Simulation summary

MnNi3Cu (space group C2) by r2SCAN meta-GGA => ρλ figure of merit along the worst transport axis 12.5 ×10⁻¹⁶ Ω m², transport spin polarisation 84 %
MgGa2SiN4 (space group I-42m), (110)-oriented surface by HSE06, as a correction to r2SCAN+rVV10 (remark: from the mean of two faces 0.9 eV apart) => E_vac − E_VBM (HSE06) 6.62 eV, E_vac − EC (HSE06) 2.21 eV
Mn3Co4Sb (space group I4/mmm) by r2SCAN meta-GGA => manganese 3d density of states at the Fermi energy per eV per manganese atom 0.41, cobalt 3d density of states at the Fermi energy per eV per cobalt atom 0.38, antimony 5s density of states at the Fermi energy per eV per antimony atom 0.039, antimony 5p density of states at the Fermi energy per eV per antimony atom 0.11
KNaCdO2 (space group C2/c) by r2SCAN meta-GGA => single-axis rms displacement u_rms (K, 0 K) 0.068 Å, single-axis rms displacement u_rms (Na, 0 K) 0.064 Å, single-axis rms displacement u_rms (Cd, 0 K) 0.042 Å, single-axis rms displacement u_rms (O, 0 K) 0.067 Å
RbGaSbH (space group P3m1) by r2SCAN+rVV10 => average frequency weighted by the Rb partial VDOS 74 cm-1, average frequency weighted by the Ga partial VDOS 154 cm-1, average frequency weighted by the Sb partial VDOS 112 cm-1, average frequency weighted by the H partial VDOS 1030 cm-1
Mg11Ir4In9 (space group Cmmm) by r2SCAN meta-GGA => ρλ figure of merit along the worst transport axis 22.3 ×10⁻¹⁶ Ω m²
CsScSe2 (space group R3m) by DFT (PBEsol) => formation energy -1.60 eV/atom
Nb2IrB2 (space group Immm) by r2SCAN meta-GGA => reflectance at 450 nm 52 %, reflectance at 550 nm 55 %, reflectance at 633 nm 57 %, reflectance at 650 nm 57 %
MgNi2AsO6 (space group P1) by r2SCAN+U => shear modulus 94.1 GPa, elastic modulus (E) 242 GPa, Poisson's ratio σ 0.28, mass density 5.42 g cm⁻³, bulk modulus (K) 187 GPa, universal anisotropy 0.23
C2F4 (space group P21/c) by r2SCAN+rVV10 => ⟨V_Bader⟩(C) 6.5 Å^3, ⟨V_Bader⟩(F) 14.2 Å^3
Pd4Cu2B (space group C2/m) by r2SCAN meta-GGA => absorption cross section per unit volume of a small sphere in water from 400 to 700 nm 24 μm²/μm³, absorption cross section per unit volume of a small sphere in water from 700 to 1350 nm 5.2 μm²/μm³
MgTiCuIn (space group P4mm) by r2SCAN meta-GGA => N(EF) 0.41 per eV per atom
Ca2PdPtZn (space group Imm2) by r2SCAN meta-GGA => calcium 3d density of states at the Fermi energy per eV per calcium atom 0.33, palladium 4d density of states at the Fermi energy per eV per palladium atom 0.11, platinum 5d density of states at the Fermi energy per eV per platinum atom 0.14, zinc 3d density of states at the Fermi energy per eV per zinc atom 0.008
NaGaAlSnAs3 (space group R3m) by HSE06 hybrid DFT => calculated smallest direct gap 1.59 eV
RbHgF3(100) deposited on CaS(100) by r2SCAN+rVV10 => separation work 1.40 J/m², shortest interatomic distance across the interface 2.15 Å, interface dipole 0.266 eV
Zr2(PO4)2(SeO4) (space group Cc), (001)-oriented surface, outermost layer ZrO, subsurface O, from the bulk band edges by HSE06 hybrid DFT => CBM depth below vacuum 3.71 eV